Calculated properties

| crystal | space group | method | largest thickness-shear coupling k² [%] | largest thin-film piezoelectric coefficient e_31,f [C m⁻²] | largest energy harvesting figure of merit e_31,f²/ε [GPa] |
|---|---|---|---|---|---|
| Ba₄Ta₂WO₁₂ | R3m | r2SCAN | 0.4 | 0.34 | 0.22 |
| Cd₃TeS₂ | Fdd2 | r²SCAN+rVV10 and r²SCAN | 3.0 | 0.27 | 0.86 |